Bi1 La1 O2 Se1 (space group No. 11)
functional: DFT (r2SCAN)
unit-cell volume (Z = 2): 211.9 Å³

danburite (CaSi2B2O8)
functional: B3LYP
unit-cell volume (52 atoms): 559.0 Å³

C1 Ga1 Mo2 (space group No. 187)
functional: BLYP
unit-cell volume (4 atoms): 55.35 Å³

Co5 Ge4 Ni1 Pt2 (space group No. 42)
functional: hybrid DFT (HSE06)
remark: doubtful: the cell isn't fully relaxed
unit-cell volume (Z = 4): 662.2 Å³

rutile TiO2 (space group P42/mnm)
functional: revTPSS
unit-cell volume (Z = 2): 63.71 Å³

Cs2SiF6 (space group Fm-3m)
functional: PET-MAD-S 1.6 (machine-learned potential)
unit-cell volume (36 atoms): 700.8 Å³

Bi1 Ca1 O6 Sb1 (space group No. 149)
functional: MACE-MPA-0 (machine-learned potential)
unit-cell volume: 131.5 Å³
number of formula units Z: 1
volume per atom: 14.61 Å³

Ba1 Cu1 Se3 Sn1 (space group No. 11)
functional: PET-OMat-S (machine-learned potential)
unit-cell volume (Z = 2): 335.6 Å³

palladium selenite (space group No. 11)
functional: r2SCAN+rVV10
unit-cell volume: 150.1 Å³
number of atoms in the cell: 10

Cu1 Ge2 Mg4 Pt1 (space group No. 187)
functional: DFT (r2SCAN)
unit-cell volume (8 atoms): 140.4 Å³

Ag1 Al1 Hg6 Te8 (space group No. 111)
functional: r2SCAN+rVV10
unit-cell volume: 537.3 Å³
number of atoms in the cell: 16

Hf3 O8 Zr1 (space group No. 1)
functional: DFT-PBE
unit-cell volume: 141.1 Å³
number of atoms in the cell: 12
volume per atom: 11.76 Å³

sulvanite-type copper vanadium telluride
functional: r2SCAN+rVV10
unit-cell volume (Z = 1): 199.8 Å³
volume per atom: 24.97 Å³

Eu2 K3 O6 Sr1 (space group No. 12)
functional: DFT (r2SCAN)
unit-cell volume: 411.8 Å³
number of formula units Z: 2

Al1 Ni1 Zn2 (space group No. 59)
functional: DFT (r2SCAN)
unit-cell volume: 102.2 Å³
number of atoms in the cell: 8

Zr2Rh (space group I4/mmm)
functional: DFT (r2SCAN)
unit-cell volume: 115.6 Å³
number of atoms in the cell: 6